Ca2Au7 [Cmcm] was studied in r2SCAN, where its energy above hull equals 0.0 meV/atom, its cohesive energy equals 3.70 eV/atom, its states at Fermi level equals 0.30 per eV per atom, its unenhanced Sommerfeld coefficient equals 6.39 mJ/(mol K²), its density equals 13.38 g/cm³ and its formation energy with spin-orbit coupling equals -0.575 eV/atom.
CeNiNpS4 [P21/m] was studied in r2SCAN, where its energy above hull equals 79 meV/atom, its cohesive energy equals 5.26 eV/atom, its states at Fermi level equals 0.34 per eV per atom, its unenhanced Sommerfeld coefficient equals 5.67 mJ/(mol K²), its density equals 6.57 g/cm³ and its formation energy with spin-orbit coupling equals -1.693 eV/atom.
Within r2SCAN, Zr2CrSi2 [C2/m] is found to have an energy above hull of 54 meV/atom, a cohesive energy of 5.57 eV/atom, a states at Fermi level of 0.41 per eV per atom, an unenhanced Sommerfeld coefficient of 4.90 mJ/(mol K²) and a density of 5.66 g/cm³.
AgAu15In4 [P4/mmm] was studied in r2SCAN, where its energy above hull equals 20 meV/atom, its cohesive energy equals 3.30 eV/atom, its states at Fermi level equals 0.32 per eV per atom, its unenhanced Sommerfeld coefficient equals 15.2 mJ/(mol K²), its density equals 16.06 g/cm³ and its formation energy with spin-orbit coupling equals -0.105 eV/atom.
La2YTe3 [Immm] was studied in r2SCAN+rVV10, where its energy above hull equals 19 meV/atom, its cohesive energy equals 5.12 eV/atom, its states at Fermi level equals 0.65 per eV per atom, its unenhanced Sommerfeld coefficient equals 9.12 mJ/(mol K²), its density equals 6.46 g/cm³ and its formation energy with spin-orbit coupling equals -1.727 eV/atom.
Within r2SCAN, Nb4Sn2C [Pbam] is found to have an energy above hull of 47 meV/atom, a cohesive energy of 6.01 eV/atom, a states at Fermi level of 0.48 per eV per atom, an unenhanced Sommerfeld coefficient of 7.98 mJ/(mol K²), a density of 8.28 g/cm³ and a formation energy with spin-orbit coupling of -0.321 eV/atom.
CaMg3Ge2 [C2/m] was studied in r2SCAN, where its energy above hull equals 101 meV/atom, its cohesive energy equals 2.90 eV/atom, its states at Fermi level equals 0.28 per eV per atom, its unenhanced Sommerfeld coefficient equals 4.02 mJ/(mol K²) and its density equals 3.22 g/cm³.
SrAg2Al5 [Immm] was studied in r2SCAN, where its energy above hull equals 18 meV/atom, its cohesive energy equals 3.40 eV/atom, its states at Fermi level equals 0.26 per eV per atom, its unenhanced Sommerfeld coefficient equals 4.80 mJ/(mol K²) and its density equals 4.59 g/cm³.
Within r2SCAN, Nb13Au3 [Pmmm] is found to have an energy above hull of 0.0 meV/atom, a cohesive energy of 5.98 eV/atom, a states at Fermi level of 1.03 per eV per atom, an unenhanced Sommerfeld coefficient of 38.7 mJ/(mol K²), a density of 10.42 g/cm³ and a formation energy with spin-orbit coupling of -0.136 eV/atom.
Within r2SCAN, MnRh3Zn3 [R-3m] is found to have an energy above hull of 66 meV/atom, a cohesive energy of 3.81 eV/atom, a states at Fermi level of 0.35 per eV per atom, an unenhanced Sommerfeld coefficient of 5.81 mJ/(mol K²) and a density of 8.92 g/cm³.
FeCo4Ir [P4/mmm] was studied in r2SCAN, where its energy above hull equals 23 meV/atom, its cohesive energy equals 5.17 eV/atom, its states at Fermi level equals 0.66 per eV per atom, its unenhanced Sommerfeld coefficient equals 9.36 mJ/(mol K²), its density equals 11.32 g/cm³ and its formation energy with spin-orbit coupling equals -0.054 eV/atom.
Within r2SCAN, Ba4NiAu [C2/c] is found to have an energy above hull of 88 meV/atom, a cohesive energy of 2.91 eV/atom, a states at Fermi level of 0.85 per eV per atom, an unenhanced Sommerfeld coefficient of 12.00 mJ/(mol K²), a density of 5.49 g/cm³ and a formation energy with spin-orbit coupling of -0.209 eV/atom.
La5Pb3As [P63/mcm] was studied in r2SCAN, where its energy above hull equals 16 meV/atom, its cohesive energy equals 4.49 eV/atom, its states at Fermi level equals 0.15 per eV per atom, its unenhanced Sommerfeld coefficient equals 3.06 mJ/(mol K²), its density equals 7.68 g/cm³ and its formation energy with spin-orbit coupling equals -1.073 eV/atom.
IrCuZn3 [C2/m] was studied in r2SCAN, where its energy above hull equals 69 meV/atom, its cohesive energy equals 3.26 eV/atom, its states at Fermi level equals 0.22 per eV per atom, its unenhanced Sommerfeld coefficient equals 2.65 mJ/(mol K²), its density equals 11.28 g/cm³ and its formation energy with spin-orbit coupling equals -0.163 eV/atom.
Y8SnAs3Te4 [R-3m] was studied in r2SCAN+rVV10, where its energy above hull equals 18 meV/atom, its cohesive energy equals 5.24 eV/atom, its states at Fermi level equals 0.36 per eV per atom, its unenhanced Sommerfeld coefficient equals 13.6 mJ/(mol K²), its density equals 5.92 g/cm³ and its formation energy with spin-orbit coupling equals -1.644 eV/atom.
Within r2SCAN+rVV10, La3SeS2 [P-3m1] is found to have an energy above hull of 3 meV/atom, a cohesive energy of 5.99 eV/atom, a states at Fermi level of 0.58 per eV per atom, an unenhanced Sommerfeld coefficient of 8.16 mJ/(mol K²) and a density of 5.92 g/cm³.
Within r2SCAN, CaLaIr [Pnma] is found to have an energy above hull of 16 meV/atom, a cohesive energy of 4.92 eV/atom, a states at Fermi level of 0.35 per eV per atom, an unenhanced Sommerfeld coefficient of 2.46 mJ/(mol K²), a density of 7.67 g/cm³ and a formation energy with spin-orbit coupling of -0.521 eV/atom.
Sr3Au4Ge4 [Immm] was studied in r2SCAN, where its energy above hull equals 0.0 meV/atom, its cohesive energy equals 3.79 eV/atom, its states at Fermi level equals 0.44 per eV per atom, its unenhanced Sommerfeld coefficient equals 11.3 mJ/(mol K²), its density equals 8.60 g/cm³ and its formation energy with spin-orbit coupling equals -0.663 eV/atom.
Within r2SCAN, Sr2ZnPtO6 [P21/c] is found to have an energy above hull of 32 meV/atom, a cohesive energy of 4.58 eV/atom, a states at Fermi level of 0.38 per eV per atom, an unenhanced Sommerfeld coefficient of 8.9 mJ/(mol K²), a density of 7.11 g/cm³ and a formation energy with spin-orbit coupling of -1.825 eV/atom.
Mg2InN [Cmcm] was studied in r2SCAN, where its energy above hull equals 61 meV/atom, its cohesive energy equals 3.21 eV/atom, its states at Fermi level equals 0.11 per eV per atom, its unenhanced Sommerfeld coefficient equals 1.04 mJ/(mol K²) and its density equals 4.39 g/cm³.
Nb5RhIr4 [P4/mmm] was studied in r2SCAN, where its energy above hull equals 14 meV/atom, its cohesive energy equals 7.17 eV/atom, its states at Fermi level equals 0.77 per eV per atom, its unenhanced Sommerfeld coefficient equals 18.2 mJ/(mol K²), its density equals 14.05 g/cm³ and its formation energy with spin-orbit coupling equals -0.559 eV/atom.
Within r2SCAN, BaYSi4 [Pbam] is found to have an energy above hull of 94 meV/atom, a cohesive energy of 4.59 eV/atom, a states at Fermi level of 0.41 per eV per atom, an unenhanced Sommerfeld coefficient of 5.76 mJ/(mol K²) and a density of 4.09 g/cm³.
La2YbH8 [Immm] was studied in r2SCAN, where its energy above hull equals 0.0 meV/atom, its cohesive energy equals 3.29 eV/atom, its states at Fermi level equals 0.35 per eV per atom, its unenhanced Sommerfeld coefficient equals 9.0 mJ/(mol K²), its density equals 6.11 g/cm³ and its formation energy with spin-orbit coupling equals -0.696 eV/atom.
Within r2SCAN, Au2CuAl [Cm] is found to have an energy above hull of 21 meV/atom, a cohesive energy of 3.82 eV/atom, a states at Fermi level of 0.25 per eV per atom, an unenhanced Sommerfeld coefficient of 2.36 mJ/(mol K²), a density of 13.23 g/cm³ and a formation energy with spin-orbit coupling of -0.256 eV/atom.
Within r2SCAN, W5Cr [Cmmm] is found to have an energy above hull of 92 meV/atom, a cohesive energy of 7.13 eV/atom, a states at Fermi level of 0.45 per eV per atom, an unenhanced Sommerfeld coefficient of 6.36 mJ/(mol K²), a density of 17.64 g/cm³ and a formation energy with spin-orbit coupling of 0.097 eV/atom.
Within r2SCAN, Pt9In2Bi [P4/mmm] is found to have an energy above hull of 20 meV/atom, a cohesive energy of 5.17 eV/atom, a states at Fermi level of 0.48 per eV per atom, an unenhanced Sommerfeld coefficient of 13.6 mJ/(mol K²), a density of 18.27 g/cm³ and a formation energy with spin-orbit coupling of -0.257 eV/atom.
Within r2SCAN, Y4ZnBi [F-43m] is found to have an energy above hull of 79 meV/atom, a cohesive energy of 3.82 eV/atom, a states at Fermi level of 0.48 per eV per atom, an unenhanced Sommerfeld coefficient of 6.78 mJ/(mol K²), a density of 6.06 g/cm³ and a formation energy with spin-orbit coupling of -0.438 eV/atom.
Within r2SCAN, NpAs2 [P4/nmm] is found to have an energy above hull of 41 meV/atom, a cohesive energy of 4.29 eV/atom, a states at Fermi level of 0.39 per eV per atom, an unenhanced Sommerfeld coefficient of 2.76 mJ/(mol K²), a density of 9.74 g/cm³ and a formation energy with spin-orbit coupling of -0.921 eV/atom.
Within r2SCAN, TbAuAl [Pnma] (remark: 4f levels left out) is found to have an energy above hull of 0.0 meV/atom, a states at Fermi level of 0.51 per eV per atom, an unenhanced Sommerfeld coefficient of 3.60 mJ/(mol K²), a density of 10.19 g/cm³ and a formation energy with spin-orbit coupling of -0.889 eV/atom.
V3FeRh4 [Pmc21] was studied in r2SCAN, where its energy above hull equals 5 meV/atom, its cohesive energy equals 5.44 eV/atom, its states at Fermi level equals 0.48 per eV per atom, its unenhanced Sommerfeld coefficient equals 9.12 mJ/(mol K²) and its density equals 9.61 g/cm³.
ordered Hf0.75Ti0.25Ir3 [P4/mmm] was studied in r2SCAN, where its energy above hull equals 3 meV/atom, its cohesive energy equals 7.66 eV/atom, its states at Fermi level equals 0.67 per eV per atom, its unenhanced Sommerfeld coefficient equals 6.28 mJ/(mol K²), its density equals 19.92 g/cm³ and its formation energy with spin-orbit coupling equals -0.824 eV/atom.
Within r2SCAN, YSc4Si4 [P212121] is found to have an energy above hull of 15 meV/atom, a cohesive energy of 5.18 eV/atom, a states at Fermi level of 0.74 per eV per atom, an unenhanced Sommerfeld coefficient of 15.75 mJ/(mol K²) and a density of 3.56 g/cm³.